Q: What does r2SCAN give for tetragonal MgHgZn2Se4 (space group I-42m, #121) (remark: signs depend on the cell's orientation)?
A: The NLO coefficient d14 is 32.3 pm/V.

Q: What does SevenNet-l3i5 (machine-learned potential) give for monoclinic RbK2TlCl4 (space group P2/m, #10)?
A: The Hill-averaged shear modulus GH is 8.36 GPa, the E_VRH is 21.39 GPa, the Poisson's ratio from the Hill-averaged bulk and shear moduli is 0.280, the polycrystalline longitudinal elastic wave velocity vl is 2.981 km/s, the transverse elastic wave velocity in the polycrystal is 1.647 km/s and the θD from the mean sound velocity is 168.1 K.